Calculated properties

r2SCAN+U predicts that F₆PbU (Fm3̄m) has an electron effective mass for density of states calculations of 11 m_e, a conduction-band effective DOS at 300 K of 9.4e+20 cm⁻³, an energy difference from the first conduction band to the next with the same spin of 0.00 eV, a ΔE from CBM to opposite-spin CBM of 0.70 eV, a hole density-of-states effective mass of 23 m_e and an effective density of states for holes at T = 300 K of 2.8e+21 cm⁻³.
r2SCAN+rVV10 gives Se₃Sr₄ (R3̄m) a shortest Sr–Se distance of 3.11 Å.
HSE06 gives ordered Cd₀.₈Zn₀.₂S₀.₈Se₀.₂ (R3m) (+3.6% biaxial strain in the (0001) plane) a calculated band gap E_g of 1.9 eV.
r2SCAN+U predicts that Ba₃Fe₂O₉W (P3̄m1) has a max. atomic-sphere spin moment m_s of 3.87 μ_B.
G0W0@HSE06 predicts that rhombohedral CsGeBr3 (R3m) (on the r2SCAN+rVV10 structure) has a calculated minimum vertical gap between the valence and conduction bands of 2.36 eV.
WC predicts that CMo₂NTa₂ (P3̄m1) has an atomic volume of 13 Å³/atom.
r2SCAN predicts that Ca2PdPt4Ga3 (P-4m2) has an interband contribution to ε_2 at 0.5 eV of 98, an interband contribution to ε_2 at 0.75 eV of 43, an interband contribution to ε_2 at 1 eV of 43, an interband contribution to ε_2 at 1.25 eV of 33, an interband contribution to ε_2 at 1.5 eV of 24 and an interband contribution to ε_2 at 2 eV of 16.
r2SCAN predicts that BaGa₂Pt₂ (P2₁/c) has a Ba 5d projected DOS at the Fermi level (states/eV per Ba atom) of 0.41, a Pt 5d projected DOS at the Fermi level (states/eV per Pt atom) of 0.19, a Ga 4s projected DOS at the Fermi level (states/eV per Ga atom) of 0.053 and a Ga 4p projected DOS at the Fermi level (states/eV per Ga atom) of 0.40.
r2SCAN, of the electrons alone, at long wavelengths gives ordered CsRb₁.₅K₀.₅TaO₄ (R3) a refractive index of 1.601 and a refractive index anisotropy (Δn) of 0.009.
r2SCAN gives GaMnPt (P6̄2m) a Mn magnetic moment of 3.96 μ_B and a Ga magnetic moment of -0.08 μ_B.
r2SCAN predicts that β-SeTi₂ has a ρλ figure of merit along the worst transport axis of 43.3 ×10⁻¹⁶ Ω m².
r2SCAN+rVV10 predicts that CdCl₆CsTl (P312) has a ΔE_f of -1.4 eV per atom.
r2SCAN gives CsFO₇P₂Si (P2₁) a powder SHG coefficient of 0.28 pm/V, a d_max for E(2ω) ∥ E(ω) of 0.42 pm/V and a Miller's ratio of 0.113 pm/V.
r2SCAN gives K₂Li₂O₄Pb (C2/m) a ΔE_f of -1.6 eV per atom.
an optimally tuned hybrid (PBE-based) predicts that β-InSe has a tuned short-range exact-exchange mixing parameter of 29.7 % and a spread of the WF selected for tuning of 2.82 Å².
r2SCAN gives Ti2NbAl5 (Pmmm) an electronic density of states near the Fermi level (within about 0.2 eV) of 0.386 states/eV per atom.
r2SCAN-L gives Rh2Ni (Immm) (remark: doubtful: it includes the strain energy of another functional's geometry) a ΔE_f of 0.0 eV per atom.
r2SCAN+rVV10 predicts that F₁₂SrV₂ (P4̄m2) has a convex hull distance ΔE_hull of 55 meV/atom, a cohesive energy (E_coh) of 4.71 eV per atom and a ρ_calc of 3.16 g cm⁻³.
r2SCAN+rVV10 gives CrNbSe4S (P21/m) a M_tot (monolayer) of 2.82 μB per formula unit, a monolayer thickness excluding van der Waals radii of 7.57 Å, an interlayer spacing in the crystal of 8.23 Å and a distance of closest approach between atoms of different layers of 3.29 Å.
r2SCAN+rVV10 predicts that the TiN(100) [Fm3̄m]/CaSe(100) [Fm3̄m] interface has a shortest nearest-neighbour distance across the interface of 3.04 Å and an interface dipole potential of 0.383 eV.
r2SCAN+rVV10 predicts that Tl2HgNpBr6 (R3) has a calculated minimum vertical gap between the valence and conduction bands of 1.43 eV and a calculated energy gap including spin-orbit interaction of 1.30 eV.
r2SCAN+rVV10 predicts that Cu₂PdSb₂ (C2/m) has a ΔE_f of -0.2 eV per atom.
r2SCAN predicts that Al₂Ho₃Ni₆ (Im3̄m) has a bulk modulus B_0 of 113 GPa.
r2SCAN+U predicts that CsF₅MnOTi (Imma) has a convex hull distance ΔE_hull of 22 meV/atom and a ρ_calc of 3.95 g cm⁻³.
r2SCAN predicts that Tb5Dy3N8 (R-3m) has a shortest Dy–N distance of 2.45 Å and a shortest Tb–N distance of 2.46 Å.
GW (G0W0@HSE06) predicts that B₂NbO₆Rb (R3̄) has a calculated band gap E_g of 4.7 eV.
r2SCAN predicts that B₄GdRe (Pbam) has an elastic stiffness constant C44 of 200 GPa, an elastic stiffness constant C55 of 204 GPa and an elastic stiffness constant C66 of 218 GPa.
r2SCAN predicts that the 119Sn Mössbauer spectrum of AgAu₄Ca₂Sn₃ (P4̄m2) has a mean IS (vs. CaSnO₃ or SnO₂) of 1.83 mm/s.
r2SCAN gives P₃Sn₄ (R3̄m) an elastic stiffness constant C11 of 121 GPa, an elastic stiffness constant C12 of 36.0 GPa, an elastic stiffness constant C13 of 25.8 GPa, an elastic stiffness constant C33 of 82.5 GPa, an elastic stiffness constant C44 of 45.6 GPa and an elastic stiffness constant C14 of 12.1 GPa.
PBE0 predicts that Ga on Hf's site next to La on Zr's site in HfZrO4 (Pc) (an ordered alloy) (remark: some electrons of Ga_Hf–La_Zr(-4) may be the host's own; the host may rearrange around Ga_Hf–La_Zr(-4); some electrons of Ga_Hf(-3) may be the host's own; the host may rearrange around Ga_Hf(-3)) has an association energy ((Ga_Hf–La_Zr)′′′′ from Ga_Hf′′′ + La_Zr′, positive = bound) of -0.23 eV.
r2SCAN gives InPbRh₃S₂ (R3̄m) a D(E_F) with spin-orbit interaction of 0.23 per eV per atom.
HSE06 gives K2MgV3F12 (C2/m) a calculated single-spin-channel band gap of 7.99 eV.